Simulation summary

rVV10 run on BiSb3Te3 (C2/m, monoclinic), Cl_{Te} (next to 3 Bi and 3 Sb), 1/18 substitution finished: calculated HOMO-LUMO energy gap ΔEHL = 0.000 eV
rev-vdW-DF2 run on CuInTe2 (Pmn21, orthorhombic) finished: calculated HOMO-LUMO energy gap ΔEHL = 0.000 eV
PBEsol run on Fe2Se27Zn25 (I-4m2, tetragonal), intermediate defect pair finished: calculated HOMO-LUMO energy gap ΔEHL = 0.000 eV